Calculated properties

* C₃N₆Sc₂ (space group R-3c): HSE06 lowest optical phonon at the zone centre (negative if imaginary) 83.90 cm⁻¹
* In2Al4N3As3 (space group P3m1), on the lattice of In2Al4N3P3: PBEsol lowest optical phonon at the zone centre (negative if imaginary) 26.65 cm⁻¹
* Ir₂MoTa (space group Cmmm): PET-OMAD-S (machine-learned potential) lowest optical phonon at the zone centre (negative if imaginary) 103.4 cm⁻¹
* Sc3Pb (space group P63/mmc): LDA lowest optical phonon at the zone centre (negative if imaginary) 75.07 cm⁻¹